Computed values

Si4GeC3 (P-43m, #215)
functional: r2SCAN+D3(BJ)
conventional cell volume (8 atoms): 100.5 Å³

Hf2NbTiO8 (P-42m, #111)
functional: DFT-PBEsol
conventional cell volume (Z = 1): 125.5 Å³

TlBiTe2 (R-3m, #166)
functional: DFT-r2SCAN
conventional cell volume (hexagonal axes, 12 atoms): 428.2 Å³

Ga2PSb (P-4m2)
functional: PET-OMAD-S (machine-learned potential)
conventional cell volume: 96.03 Å³
number of formula units Z: 1

MgBi2TiO6 (R-3, #148)
functional: SevenNet-0 (machine-learned potential)
conventional cell volume (hexagonal axes, Z = 3): 384.0 Å³

ReSnTeS2Se (Cm)
functional: DFT-PBEsol
conventional cell volume: 556.0 Å³
number of formula units Z: 4

InB5N6 (P3m1, #156)
functional: r2SCAN+D3(BJ)
conventional cell volume: 127.2 Å³
number of formula units Z: 1

Ni2Ir2S5 (R-3m, #166)
functional: r2SCAN+rVV10
conventional cell volume (hexagonal axes, Z = 24): 3480 Å³

HfCoGe (Pnma, #62)
functional: DFT-PBEsol
conventional cell volume: 177.5 Å³
number of formula units Z: 4

zircon-type LuVO4
functional: PET-OMAD-S (machine-learned potential)
conventional cell volume: 309.2 Å³
number of atoms in the cell: 24

Pd4Pt4Ag (I4/mmm, #139)
functional: DFT-r2SCAN
conventional cell volume: 275.0 Å³
number of atoms in the cell: 18
volume per atom: 15.28 Å³

CrCo2Pd9 (P4/mmm, #123)
functional: DFT-r2SCAN
conventional cell volume (12 atoms): 173.0 Å³

Cd3Zn2Se3Te2 (Cm, #8)
functional: DFT-PBEsol
conventional cell volume: 559.6 Å³
number of formula units Z: 2

Hg(NO3)2 (Pa-3, #205)
functional: r2SCAN+D4
conventional cell volume (Z = 4): 458.3 Å³

Ti12SiN16 (I-43m, #217)
functional: DFT-r2SCAN
conventional cell volume: 580.6 Å³
number of atoms in the cell: 58

Y2Rh6B (Fm-3m, #225)
functional: DFT-r2SCAN
conventional cell volume (36 atoms): 544.7 Å³
volume per atom: 15.13 Å³